Simulation summary

Crystal	Space group	Theory	Result
Cu$_4$SrBaSi$_2$	P-6m2	DFT (r2SCAN)	mean Ba Bader volume 29.3 Å³; mean Sr Bader volume 20.7 Å³; mean Cu Bader volume 16.9 Å³; mean Si Bader volume 22.6 Å³
Rh$_2$HfSr	P4/mmm	DFT (r2SCAN)	mean Sr Bader volume 17.8 Å³; mean Hf Bader volume 13.1 Å³; mean Rh Bader volume 24.4 Å³
GaRu$_2$Y$_3$	P4/mmm	DFT (r2SCAN)	mean Y Bader volume 15.1 Å³; mean Ru Bader volume 26.1 Å³; mean Ga Bader volume 26.4 Å³
RuNaRb$_2$F$_6$	Fm-3m	DFT (r2SCAN)	mean Rb Bader volume 23.7 Å³; mean Na Bader volume 7.6 Å³; mean Ru Bader volume 11.9 Å³; mean F Bader volume 14.4 Å³
ZrCeLiS$_4$	Imma	DFT (r2SCAN)	mean Li Bader volume 4.4 Å³; mean Ce Bader volume 20.1 Å³; mean Zr Bader volume 12.7 Å³; mean S Bader volume 34.0 Å³
magnesium metagermanate (MgGeO$_3$)	P2$_1$/m	r²SCAN+rVV10	mean Mg Bader volume 5.0 Å³; mean Ge Bader volume 7.7 Å³; mean O Bader volume 15.5 Å³
Ga3Sn2	R-3m	DFT (r2SCAN)	mean Ga Bader volume 19.5 Å³; mean Sn Bader volume 27.1 Å³
Hg3O2(SO4)	P31	DFT (r2SCAN)	mean Hg Bader volume 20.2 Å³; mean S Bader volume 3.6 Å³; mean O Bader volume 13.9 Å³
potassium hexafluorogallate (K$_3$GaF$_6$)	R-3	DFT (r2SCAN)	mean K Bader volume 19.6 Å³; mean Ga Bader volume 6.4 Å³; mean F Bader volume 16.1 Å³
tetragonal TbRh2Si2	I4/mmm, no. 139	DFT (r2SCAN)	mean Tb Bader volume 16.0 Å³; mean Rh Bader volume 18.6 Å³; mean Si Bader volume 14.0 Å³
Cm(HF)(BF$_4$)$_2$F	P2$_1$/m	DFT (r2SCAN)	average Bader volume of Cm 16.1 Å³; mean B Bader volume 1.0 Å³; mean H Bader volume 0.9 Å³; mean F Bader volume 14.8 Å³
CaAl2As2O7	R32	DFT (r2SCAN)	mean Ca Bader volume 13.0 Å³; mean Al Bader volume 3.5 Å³; mean As Bader volume 18.1 Å³; mean O Bader volume 16.7 Å³
AuCoSc$_2$	P4/mmm	DFT (r2SCAN)	mean Sc Bader volume 11.0 Å³; mean Co Bader volume 21.4 Å³; mean Au Bader volume 27.9 Å³
eitelite Na$_2$MgC$_2$O$_6$	-	DFT (r2SCAN)	mean Na Bader volume 8.2 Å³; mean Mg Bader volume 4.6 Å³; mean C Bader volume 3.0 Å³; mean O Bader volume 14.5 Å³
KSbH$_2$Br$_8$	P-1	r²SCAN+rVV10	mean K Bader volume 23.4 Å³; mean Sb Bader volume 15.2 Å³; mean H Bader volume 5.3 Å³; mean Br Bader volume 38.3 Å³
CsHg2MnI8	P-1	r²SCAN+U+rVV10	mean Cs Bader volume 41.6 Å³; mean Hg Bader volume 27.2 Å³; mean Mn Bader volume 12.9 Å³; mean I Bader volume 46.2 Å³